Simulation summary

| formula | symmetry | method | formation enthalpy [eV atom⁻¹] |
|---|---|---|---|
| Mg2ZnAs2 (magnesium zinc arsenide) | P3m1, trigonal | r²SCAN | -0.6 |